First-principles data

CdHgTe2 in P4/mmm
functional: DFT-PBEsol
cell volume V (4 atoms): 107.7 Å³